DFT results

Q: What does PBE0 give for Sc substituting for Hf complexed with F at an interstitial site in monoclinic HfO2 (remark: the host may rearrange around Sc_Hf–F_i(-1); Sc_Hf–F_i can rearrange into a lower defect; the host may rearrange around F_i(0); F_i can rearrange into a lower defect)?
A: The binding energy of the complex for (Sc_Hf-F_i)⁻ from Sc_Hf⁻ + F_i⁰ (> 0 is attractive) is 0.22 eV.